Simulation summary

crystal & symmetry & case & theory & remark & result & experimental value \\
\hline
monoclinic Ba$_{3}$In$_{2}$P$_{4}$ & C2/c, No. 15 & - & r²SCAN+rVV10 & without LO-TO splitting & top zone-centre optical mode 322 cm⁻¹ & - \\
EuGe2-type CaSi$_{2}$ & - & - & r2SCAN & - & crystallographic density D$_{x}$ 2.49 g cm⁻³; ΔE vs. competing phases 20 meV atom⁻¹; DOS at the Fermi level 0.16 per eV per atom & CaSi2 (C12, R-3m): density = 2.5 g/cm³ \\
triclinic Ag$_{4}$Au$_{3}$In$_{2}$ & P$\bar{1}$, No. 2 & - & r2SCAN & - & absorptive part of the interband relative permittivity at 3 eV 5.3; absorptive part of the interband relative permittivity at 5 eV 3.7 & - \\
transjordanite (Ni$_{2}$P) & - & (10$\bar{1}$0) slab, no spin & r2SCAN & - & surface formation energy 1.3 J m-2 & - \\
hexagonal WSe$_{2}$ & P$\bar{6}$m2, No. 187 & -1.5% biaxial strain in the (0001) plane & r²SCAN+rVV10 & - & elastic strain energy 7.325 meV atom⁻¹; mean in-plane stress (negative in compression) -3.719 GPa & - \\
tetragonal Ti$_{2}$Co$_{3}$CuGa$_{2}$ & P4/nmm, No. 129 & double counting: fixed, bands: pbesol, kelvin: 600 & PBEsol+DMFT at 600 K with a fixed double counting, paramagnetic & - & gap in the paramagnetic DMFT spectral function 0.0 eV; m*/m$_{band}$ (DMFT) 1.63; Sommerfeld parameter γ per f.u. in dynamical mean-field theory (DMFT) 24.8 mJ/(mol K²); maximum persistent local moment μ$_{loc}$ (one Cartesian component, paramagnetic DMFT) 0.38 μ_B; largest DMFT instantaneous local moment m$_{inst}$ along the spin quantisation axis 1.61 μ_B & - \\
VIrNi & P63/mmc & - & r2SCAN & - & crystallographic density D$_{x}$ 13.36 g cm⁻³; mean NN distance 2.439 angstrom; lattice constant a 4.061 angstrom; lattice parameter c 5.254 angstrom; average distance from the Ni site to its 11 nearest neighbors 2.583 angstrom & - \\
orthorhombic ordered C$_{2}$Ge$_{1.5}$Si$_{1.5}$ & Imm2, No. 44 & - & HSE06 & doubtful: it includes the strain energy of another functional's geometry & formation energy per atom 0.5 eV atom⁻¹ & - \\